Ga4HCl6 [Pmn2_1] by r²SCAN+rVV10 -> energy above the convex hull 35 meV/atom, cohesion energy 3.03 eV atom⁻¹, calculated density 3.15 g/cm^3